First-principles data

MgHfPd2Bi2 (space group No. 122), holes by HSE06+SOC → thermopower at 600 K for a doping level of 1e+18 cm⁻³ 36 uV/K, thermopower at 600 K for a doping level of 1e+19 cm⁻³ 55 uV/K, thermopower at 600 K for a doping level of 1e+20 cm⁻³ 111 uV/K, thermopower at 600 K for a doping level of 1e+21 cm⁻³ 53 uV/K
Na2PbPuTe4 (space group No. 10) by DFT-HSE06 (remark: HSE06 closes the semilocal gap, though in our runs on magnetic salts it nearly always widened so narrow a gap, so its electrons may have settled in another state) → theoretical energy band gap 0.00 eV
NbPtIn (space group No. 189), at the lattice parameters of ZrPtIn by DFT (LDA) → electronic density of states near the Fermi level (within about 0.2 eV) 1.291 states/eV per atom
YRu2GeP (space group No. 107) by DFT-r2SCAN → free-carrier plasma energy without interband screening 4.68 eV, lowest of the three principal unscreened plasma energies 3.94 eV, lowest-energy plasmon 19.67 eV, solar energy absorption of an opaque layer 50 %, visible light transmittance of a 10 nm film 30 %, hyperbolic bandwidth 0.00 eV
Mg14CdBi (space group No. 187) by DFT-r2SCAN → V/N 22.7 Å^3/atom
P3121 GeO2(10-10) on P-3m1 SrMg2Sb2(10-11) by r2SCAN+rVV10 → work per unit area to separate the interface into two free surfaces 1.71 J/m², minimum distance across the interface d_min 1.89 Å, interface dipole potential step ΔV 3.08 eV
VNiIr2 (space group No. 123) by DFT-r2SCAN → imaginary part of the interband dielectric function at 0.5 eV 51, imaginary part of the interband dielectric function at 0.75 eV 62, imaginary part of the interband dielectric function at 1 eV 63, imaginary part of the interband dielectric function at 1.25 eV 55, imaginary part of the interband dielectric function at 1.5 eV 60, imaginary part of the interband dielectric function at 2 eV 53
BiCuO2 (space group No. 11), electrons by HSE06+SOC → peak τ-scaled power factor σS²/τ at room temperature 4.3 ×10¹⁰ W/(m K² s), peak τ-scaled power factor σS²/τ at 600 K 15 ×10¹⁰ W/(m K² s), peak τ-scaled power factor σS²/τ at 900 K 28 ×10¹⁰ W/(m K² s)
Zn3As2 (space group No. 137) by DFT-HSE06 → theoretical energy band gap 0.62 eV; vs lab value: Zn3As2 (tetragonal): band gap = 0.93 eV (300 K)
Mg2RuH6 (space group Fm-3m), (111) surface, 11.4 Å film by HSE12 → surface EA 1.47 eV
SrCaZnSb2 (space group Cmc21), electrons by HSE06+SOC → thermopower at room temperature for a doping level of 1e+18 cm⁻³ -373 uV/K, thermopower at room temperature for a doping level of 1e+19 cm⁻³ -186 uV/K, thermopower at room temperature for a doping level of 1e+20 cm⁻³ -55 uV/K
Ca4Mg3H14 (space group P-62m) by DFT-r2SCAN → max. thickness-shear k² 7.3 %, maximum effective transverse piezoelectric stress constant of a clamped thin film 0.74 C/m2, maximum energy harvesting figure of merit 4.2 GPa
Ca12Gd5ZrTiTa5O36 (space group No. 2) by DFT-r2SCAN (remark: the magnetic order is undecided) → net magnetic moment μ 0.58 Bohr magnetons per atom
ScNi2Al (space group Fm-3m) by DFT-r2SCAN → ħω_p 5.4 eV, RMS Fermi speed 0.53 ×10⁶ m/s, sum of the spin-up and spin-down DOS at the Fermi energy 0.54 per eV per atom, λ 0.30, electron-phonon coupling parameter for transport 0.36, λ_tr-weighted median phonon energy 15 meV
Pb2HgCl4 (space group C2/m) by r2SCAN+rVV10 → energy above the convex hull 136 meV per atom, cohesive energy per atom 2.86 eV/atom, calculated density 5.30 g/cm3, spin-orbit-corrected formation energy per atom -1.020 eV/atom
BeAl2SnAs4 (space group No. 121) by r2SCAN+rVV10 → modulus of rigidity 45 GPa, modulus of elasticity 113 GPa